We ran PBEsol on BaSrHgSb$_2$ (space group Cmc2$_1$) and found that its lowest optical phonon frequency at Γ (imaginary shown as negative) is 36.08 cm^-1. We ran HSE12s on BaNi$_3$Cu$_2$ (space group P6/mmm) and found that its lowest optical phonon frequency at Γ (imaginary shown as negative) is 45.18 cm^-1. We ran PBEsol on SnGe$_4$Si (space group Imm2) (under an applied pressure of 4.5 GPa) and found that its lowest optical phonon frequency at Γ (imaginary shown as negative) is 49.56 cm^-1. When BeCdSi$_2$As$_4$ (space group I-4) (-0.75% strain applied along the [001] axis) is calculated with HSE06, the lowest optical phonon frequency at Γ (imaginary shown as negative) is 79.02 cm^-1. When AgCuSc$_2$S$_4$ (space group I-42m) is calculated with PBEsol, the lowest optical phonon frequency at Γ (imaginary shown as negative) is 18.41 cm^-1. We ran MACE-MPA-0 (machine-learned potential) on Ti3VC2Ge2 (space group P3m1) and found that its lowest optical phonon frequency at Γ (imaginary shown as negative) is 89.49 cm^-1. We ran HSE06 on Ta2V3 (space group Fmmm) (at 4 GPa) and found that its lowest optical phonon frequency at Γ (imaginary shown as negative) is 50.60 cm^-1. We ran PBEsol on K$_2$HgSnSe$_4$ (space group I-42m) (under an applied pressure of 4 GPa) and found that its lowest optical phonon frequency at Γ (imaginary shown as negative) is 36.04 cm^-1, its average high-frequency dielectric constant is 7.995, its static refractive index n(0) averaged over directions is 2.828 and its signed birefringence (n$_ε$ − n$_ω$) is 0.592. When Cr2Co (space group Fd-3m) (-1.5% biaxial strain in the (111) plane, other dimensions held) is calculated with PET-MAD-S 1.6 (machine-learned potential), the lowest optical phonon frequency at Γ (imaginary shown as negative) is 144.9 cm^-1. When In3Al2As5 (space group R3m) (at 4 GPa) is calculated with GFN1-xTB (tight binding), the lowest optical phonon frequency at Γ (imaginary shown as negative) is -40.69 cm^-1. We ran HSE06 on CsSnH (space group Ama2) and found that its lowest optical phonon frequency at Γ (imaginary shown as negative) is 32.88 cm^-1. When MgCd2S2Te (space group P3m1) (+4.5% biaxial strain in the (0001) plane) is calculated with r2SCAN, the lowest optical phonon frequency at Γ (imaginary shown as negative) is 35.37 cm^-1. When Cu$_2$CdSnSTe$_3$ (space group Cm) is calculated with PBEsol, the lowest optical phonon frequency at Γ (imaginary shown as negative) is 44.76 cm^-1. We ran HSE06 on LuInSe2 (space group R3m) (+0.5% biaxial strain in the (0001) plane) and found that its lowest optical phonon frequency at Γ (imaginary shown as negative) is 38.76 cm^-1. When ordered Hf$_{0.5}$Zr$_{0.5}$Au$_4$ (space group P4/m) is calculated with PBEsol, the lowest optical phonon frequency at Γ (imaginary shown as negative) is 54.83 cm^-1. We ran HSE06 on Hf$_2$GaC (space group R-3m) and found that its lowest optical phonon frequency at Γ (imaginary shown as negative) is 117.3 cm^-1. When Nb$_3$Rh (space group Pm-3n) (under biaxial strain of +2% in the (111) plane, other dimensions fixed) is calculated with PBEsol, the lowest optical phonon frequency at Γ (imaginary shown as negative) is 99.90 cm^-1. We ran r2SCAN on IrAsS (space group Pca2$_1$) and found that its lowest optical phonon frequency at Γ (imaginary shown as negative) is 128.6 cm^-1, its lattice thermal conductivity at 300 K, averaged over x, y and z is 34.55 W/(m·K) and its direction-averaged lattice contribution to the thermal conductivity at 300 K with every element isotopically pure is 34.95 W/(m·K). When Cu$_3$VO$_3$Te (space group R3m) is calculated with PBEsol, the lowest optical phonon frequency at Γ (imaginary shown as negative) is -47.93 cm^-1, the average high-frequency dielectric constant is 6.756 and the static refractive index n(0) averaged over directions is 2.599. When Lu$_2$CCl$_2$ (space group R-3m) is calculated with HSE06+D3(BJ), the lowest optical phonon frequency at Γ (imaginary shown as negative) is 94.61 cm^-1. We ran PBEsol on TaRu2In (space group Fm-3m) and found that its lowest optical phonon frequency at Γ (imaginary shown as negative) is 139.5 cm^-1. When CsIF (space group I4/mmm) is calculated with r2SCAN, the lowest optical phonon frequency at Γ (imaginary shown as negative) is 28.86 cm^-1. We ran PBEsol on La2TlO4F (space group C2/m) and found that its lowest optical phonon frequency at Γ (imaginary shown as negative) is 55.35 cm^-1, its average high-frequency dielectric constant is 5.540 and its static refractive index n(0) averaged over directions is 2.354. We ran r2SCAN on KHClI (space group Pm) (at 8 GPa) and found that its lowest optical phonon frequency at Γ (imaginary shown as negative) is 57.37 cm^-1, its average high-frequency dielectric constant is 3.529 and its static refractive index n(0) averaged over directions is 1.879. We ran HSE06+D3(BJ) on ordered In$_{0.75}$Ga$_{0.25}$Se$_{0.75}$S$_{0.25}$ (space group Cm) (under an applied pressure of 6 GPa) and found that its lowest optical phonon frequency at Γ (imaginary shown as negative) is 44.31 cm^-1. When YO$_3$ (space group Cmcm) is calculated with MACE-MPA-0 (machine-learned potential), the lowest optical phonon frequency at Γ (imaginary shown as negative) is 51.39 cm^-1. We ran r2SCAN on ordered Rb$_{0.5}$K$_{1.5}$N$_2$F (space group Cm) (under an applied pressure of 5 GPa) and found that its lowest optical phonon frequency at Γ (imaginary shown as negative) is 83.72 cm^-1. When sulfuryl azide fluoride (N$_3$SO$_2$F) (space group Cc) (under an applied pressure of 1 GPa) is calculated with PET-OMAD-S+D3(BJ) (machine-learned potential), the lowest optical phonon frequency at Γ (imaginary shown as negative) is 50.17 cm^-1. When In$_4$N$_2$PAs (space group P3m1) is calculated with PET-OMat-S (machine-learned potential), the lowest optical phonon frequency at Γ (imaginary shown as negative) is 36.40 cm^-1. When Pt$_2$CuAl (space group Cmmm) is calculated with GAM, the lowest optical phonon frequency at Γ (imaginary shown as negative) is -25.85 cm^-1. When Au$_2$AgZn (space group P4/mmm) is calculated with PBEsol, the lowest optical phonon frequency at Γ (imaginary shown as negative) is 66.72 cm^-1. We ran PET-OMat-S (machine-learned potential) on Nb$_2$WB$_6$ (space group R-3m) and found that its lowest optical phonon frequency at Γ (imaginary shown as negative) is 115.6 cm^-1.